DFT results

## C8H6Cl2CuN2 [C2/m, No. 12]
r2SCAN+rVV10 results
ΔE_hull: 249 meV/atom
atomization energy per atom: 4.96 eV per atom
volumetric mass density: 2.16 g/cc

## Rb2Si2S5 [C2/c, No. 15]
r2SCAN+rVV10 results
ΔE_hull: 0.0 meV/atom
atomization energy per atom: 4.14 eV per atom
volumetric mass density: 2.62 g/cc